Simulation summary

Compound  Symmetry  Case  Theory  Remark  Result  experimental value
Pm2O2(CO3)  Cmcm  -  r2SCAN  -  hole mass (along c) 1.2 m_e; hole mass (along b) 2.2 m_e; hole mass (along a) 3.0 m_e  -
LiTl2VCl5  Cmc21  -  r2SCAN+U+rVV10  -  electron density of states mass 1.8 m_e; effective density of conduction states at 300 K 5.9e+19 per cm³; distance to the next conduction band of its spin 0.23 eV; distance to the conduction bottom of the other spin 0.00 eV; hole mass 5.1 m_e; hole density of states mass 3.3 m_e  -
Cd on Si(110)  -  -  r2SCAN with HSE06 band edges  -  electron barrier 0.695 eV; hole barrier 0.424 eV  Cd on Si: Schottky barrier for electrons 0.78 eV (n-type Si, electrochemically deposited polycrystalline metal, I-V)
SnSiSe₄  #112  -  r2SCAN+SOC  The undoped crystal's own electrons and holes change the coefficient by 10 μV/K or more up to 10¹⁸ per cm³ at 600 K and up to 10¹⁹ at 900 K, and the second set's often at heavier doping and lower temperature too. Those values, of which some even have their sign reversed, hang on the gap, and on giving electrons and holes the same relaxation time. r2SCAN usually makes a gap too narrow. HSE06 gives these bands a gap of 1.22 eV  undoped Seebeck coefficient (a, 600 K) -516 μV/K; undoped Seebeck coefficient (a, 900 K) -370 μV/K; undoped Seebeck coefficient (c, 600 K) -482 μV/K; undoped Seebeck coefficient (c, 900 K) -345 μV/K  -
amorphous GeSiTeSe (atomic ratio Ge:Si:Te:Se = 10:19:17:54)  -  -  r2SCAN with HSE06's shift  a learned potential made the glass; this method failed a lab check: Tauc gap, between like materials  computed Tauc gap 1.307 eV  -
ZrRh₂Li  #123  under +1.2% shear between [110] and [001]  HSE12  without LO-TO splitting  highest zone-center phonon 454 cm-1  -
MgPd4Sn2  R-3m  -  r2SCAN  -  field gradient Vzz (Mg) -0.18 ×10²¹ V/m²; field gradient's asymmetry (Mg) 0.00; quadrupole coupling size (Mg) 0.849 MHz; highest NQR line (Mg) 0.255 MHz; field gradient Vzz (Sn) 1.36 ×10²¹ V/m²; field gradient's asymmetry (Sn) 0.00  -
WNi₆Cu  #123  -  r2SCAN  -  field gradient Vzz (W) 0.94 ×10²¹ V/m²; field gradient's asymmetry (W) 0.00; field gradient Vzz (Cu) 0.88 ×10²¹ V/m²; field gradient's asymmetry (Cu) 0.00; quadrupole coupling size (Cu) 4.68 MHz; highest NQR line (Cu) 2.34 MHz  -
ScMg₂Pd₅  #139  -  r2SCAN  -  volume 15.7 Å³/atom  -
Rb₂AgCu₂Cl₆  #12  -  r2SCAN+rVV10  -  formation energy -1.28 eV/atom  -
VRu  P4/mmm  -  revTPSS  -  density of states within about 0.2 eV of the Fermi level 1.576 states/eV per atom; mean Fermi velocity 3.085 10⁵ m/s  -
HZO (HfZrO₄)  #7  yttrium-tungsten pair (Y_Hf–W_Hf), ordered alloy  PBE0  some electrons of W_Hf–Y_Hf(-4) may be the host's own  transition level above valence band (-2/-4) 5.48 eV  -
rubidium ozonide (RbO₃)  #4  -  MACE-MPA-0 (machine-learned potential)  doubtful: it relaxed to a cell whose proportions differ from the given one's by over 8%  volume 19.5 Å³/atom  -
Sr₂ZnBi₅  #107  -  r2SCAN+rVV10  -  reflectance (450 nm) 63 %; reflectance (550 nm) 68 %; reflectance (633 nm) 72 %; reflectance (650 nm) 73 %  -
NbNi3Al2  P4/mmm  -  r2SCAN  metallic, and in good metals electrons carry most of the heat  bulk over shear modulus 2.31; longitudinal sound speed 6.44 km/s; transverse sound speed 3.38 km/s; mean sound speed 3.78 km/s; Debye temperature 485 K; minimum lattice thermal conductivity 1.4 W/(m K)  -
NiAs-type MgTe  P63/mmc  -  M05-2X  -  computed band gap 3.93 eV  MgTe (phase not stated): band gap 3.5 eV (approximate value)
Y₂MgTe₄  #166  element: Te  r2SCAN+rVV10  -  energy of a vacancy of Te in a face 3.68 eV  -
HoCuGe  #194  -  r2SCAN+SOC  The undoped crystal's own electrons and holes change the coefficient by 10 μV/K or more up to 10²¹ per cm³ at 300 K, up to 10²¹ at 600 K and up to 10²¹ at 900 K, and the second set's often at heavier doping and lower temperature too. Those values, of which some even have their sign reversed, hang on the overlap, and on giving electrons and holes the same relaxation time. r2SCAN can close a real gap. In the DFT code and without spin-orbit coupling, HSE06 gives these bands no gap  undoped conductivity over relaxation time (a, 300 K) 210 ×10¹⁸ per Ω m s; undoped conductivity over relaxation time (a, 600 K) 210 ×10¹⁸ per Ω m s; undoped conductivity over relaxation time (a, 900 K) 200 ×10¹⁸ per Ω m s; undoped conductivity over relaxation time (c, 300 K) 71 ×10¹⁸ per Ω m s; undoped conductivity over relaxation time (c, 600 K) 78 ×10¹⁸ per Ω m s; undoped conductivity over relaxation time (c, 900 K) 89 ×10¹⁸ per Ω m s  -
Ni3GeTe2  -  sheet  HSE06+D3(BJ)  -  density of states within about 0.2 eV of the Fermi level 0.392 states/eV per atom  -
SrAgCdF₆  #5  -  r2SCAN  -  magnetisation 0.078 T  -
Ba2Pt4AgBi3  P-4m2  -  r2SCAN+rVV10  -  colour CIELAB (L*) 77; colour CIELAB (a*) -2; colour CIELAB (b*) 9; colour CIELAB (C*) 10  -
trirutile zinc tantalate  -  aluminum incorporated on the zinc sublattice (Al_Zn), at the defect's most favorable μ limit  r2SCAN with HSE06 band edges  -  formation energy with Fermi level at valence band top (charge +1) -3.08 eV; formation energy with Fermi level at valence band top (charge -1) 5.12 eV  -
Au₂Al  #12  -  PBEsol  -  lowest optical phonon at the zone centre (negative if imaginary) 56.32 cm⁻¹  -
MgRhSi2  Cmcm  -  r2SCAN  -  interband ε2 (0.5 eV) 24; interband ε2 (0.75 eV) 20; interband ε2 (1 eV) 14; interband ε2 (1.25 eV) 15; interband ε2 (1.5 eV) 15; interband ε2 (2 eV) 16  -